Calculated properties

GaAl₂BSb₄ (Amm2); PET-OMAD-S (machine-learned potential); cell volume: 414.3 Å³; number of formula units Z: 2; volume per atom: 25.90 Å³
Ba3HfPb2O9 (P4/mmm); GGA-PBE; cell volume V (Z = 1): 238.4 Å³; volume per atom: 15.89 Å³
TlSnSbO₆ (P-42₁m); r2SCAN+rVV10; unit cell volume: 225.9 Å³; number of atoms in the cell: 18
AuCuHgSiS₄ (I-4); r2SCAN meta-GGA; unit cell volume (16 atoms): 328.0 Å³
1T'-tantalum ditelluride (C2/m); optB88-vdW; unit cell volume (Z = 6): 507.2 Å³; volume per atom: 28.18 Å³
TlCeCoS₃ (P2₁/m); r2SCAN+rVV10; unit cell volume (Z = 2): 304.1 Å³; volume per atom: 25.34 Å³
hcp Re (P63/mmc); PBE0; cell volume: 29.12 Å³; number of atoms in the cell: 2
Li₂GeWO₆ (R-3); PET-OMAD-S (machine-learned potential); cell volume V (hexagonal axes): 286.2 Å³; number of formula units Z: 3